Simulation summary

tetragonal ordered BeTe0.5Se0.5 [P-4m2, #115]
functional: PET-OMAD-S+D3(BJ) (machine-learned potential)
ΔH_mix relative to BeTe (F-43m) and BeSe (F-43m): 37.45 meV per atom